[PET-OMat-S (machine-learned potential)] Ruddlesden-Popper SnBa₂O₄ in I4/mmm, no. 139: conventional cell volume (14 atoms) = 239.6 Å³